First-principles data

PdPt₅B₂ (Immm); hybrid DFT (HSE06); unit cell volume (16 atoms): 214.0 Å³
C₁₂H₁₂Br₂Cl₂AuN₂ (P1̄); rVV10; unit cell volume: 379.4 Å³; number of formula units Z: 1
KMg₄P₃ (R3̄m); DFT (r2SCAN); unit cell volume (hexagonal axes): 558.0 Å³; number of atoms in the cell: 24; volume per atom: 23.25 Å³
Cu₂O₃ (R3̄c); DFT (PBE); unit cell volume (hexagonal axes, 30 atoms): 293.1 Å³; volume per atom: 9.770 Å³
YHf2NbO8 (I-4m2); hybrid DFT (HSE06); unit cell volume: 321.5 Å³; number of atoms in the cell: 24
GdPd2Si2 (I4/mmm); DFT (PBE); unit cell volume (Z = 2): 174.3 Å³; volume per atom: 17.43 Å³
CaMn₂O₄ (C2/c); MACE-MPA-0 (machine-learned potential); unit cell volume (Z = 4): 345.2 Å³
Cs2PtTe2 (Immm); r2SCAN+rVV10; unit cell volume: 375.9 Å³; number of formula units Z: 2
InGa4AlP4Sb2 (Cm); PET-MAD-S 1.6 (machine-learned potential); unit cell volume (24 atoms): 574.5 Å³
ZrVW (Imma); PET-MAD-S 1.6 (machine-learned potential); unit cell volume: 211.6 Å³; number of atoms in the cell: 12; volume per atom: 17.64 Å³
elpasolite Cs₂NaFeCl₆; BEEF-vdW; unit cell volume: 1198 Å³; number of atoms in the cell: 40; volume per atom: 29.95 Å³
SnGe₃O₄ (R3); rMS-RPBEl; unit cell volume (hexagonal axes): 388.2 Å³; number of formula units Z: 3